Hf2CdC in R-3m by r²SCAN+rVV10 → cell volume (hexagonal axes) 206.9 Å³, number of atoms in the cell 12, volume per atom 17.24 Å³
K2UW3O12 in R-3m by r²SCAN+U → cell volume V (hexagonal axes, 54 atoms) 877.5 Å³
BiI in Fm-3m by LDA → cell volume V (Z = 4) 287.6 Å³
AlSH in P-6m2 by PET-OMat-S (machine-learned potential) → conventional cell volume 33.42 Å³, number of formula units Z 1
Cd5SnSTeSe4 in Cm by PBEsol → cell volume V (Z = 2) 555.2 Å³
Au2Be in I4/mmm by optB86b-vdW → unit-cell volume 85.92 Å³, number of formula units Z 2
InGaSb2N4 in Pm by MACE-MPA-0 (machine-learned potential) → volume of the conventional unit cell 140.9 Å³, number of formula units Z 1, volume per atom 17.61 Å³
SnGeO4 in Cmmm by LDA → conventional cell volume 129.2 Å³, number of formula units Z 2, volume per atom 10.77 Å³
TaAs in R3m by PBEsol → unit cell volume (hexagonal axes) 206.3 Å³, number of formula units Z 6
ScB7N8 in Amm2 by GFN1-xTB (tight binding) → volume of the unit cell (32 atoms) 273.6 Å³, volume per atom 8.551 Å³
VW3 in Cmmm by PET-OMat-S (machine-learned potential) → unit cell volume 124.1 Å³, number of atoms in the cell 8
PbTeO3 in P4_1 by PBE → unit cell volume (Z = 4) 367.0 Å³